First-principles data

At the PET-MAD-S 1.6 (machine-learned potential) level, BaHfN2 (I-42d) shows a cell volume of 303.5 Å³ and a number of atoms in the cell of 16.

At the PBEsol level, RbBrCl$_2$ (No. 166) shows a cell volume (hexagonal axes) of 354.7 Å³ and a number of atoms in the cell of 12.

At the LDA level, zinc-blende BP (No. 216) shows a cell volume of 90.72 Å³ and a number of formula units Z of 4.

At the r2SCAN level, Au$_2$PdSn (No. 216) shows a cell volume (Z = 4) of 287.7 Å³.

At the r2SCAN level, Sr$_2$GaAsO$_6$ (No. 148) shows a cell volume (hexagonal axes) of 334.8 Å³, a number of formula units Z of 3 and a volume per atom of 11.16 Å³.

At the HSE06+D3 level, ScPS$_4$ (No. 2) shows a cell volume (Z = 2) of 269.8 Å³.

According to rev-vdW-DF2, 1T-ZrSe2 (P-3m1) has a cell volume (3 atoms) of 75.39 Å³.

At the LDA level, FeNbF$_6$ (No. 225) shows a cell volume (Z = 4) of 490.2 Å³.

At the r2SCAN level, Ti$_4$Ru$_3$Al (No. 123) shows a cell volume (Z = 1) of 118.1 Å³.

At the r2SCAN level, La$_2$In$_3$Pb$_5$ (No. 65) shows a cell volume of 590.4 Å³ and a number of atoms in the cell of 20.

According to HSE12s, ZrPdGeSi (No. 31) has a cell volume of 131.3 Å³ and a number of atoms in the cell of 8.

At the PBEsol level, Mg4Se2STe (I-42m) shows a cell volume of 428.4 Å³ and a number of atoms in the cell of 16.

According to r2SCAN, Ti$_2$MnFeRu$_4$ (No. 123) has a cell volume of 110.8 Å³ and a number of formula units Z of 1.

At the SevenNet-0 (machine-learned potential) level, IrPdPtAgO$_6$ (No. 146) shows a cell volume (hexagonal axes, Z = 3) of 361.1 Å³.

According to PET-MAD-S 1.6 (machine-learned potential), SnSi$_3$ (No. 42) has a cell volume of 396.2 Å³, a number of formula units Z of 4 and a volume per atom of 24.76 Å³.

According to r2SCAN, CuAuSn$_8$ (No. 21) has a cell volume (20 atoms) of 494.6 Å³.